r2SCAN meta-GGA predicts that UFe4P12 (Im-3, no. 204) has a total spin moment of 2.00 μB per formula unit.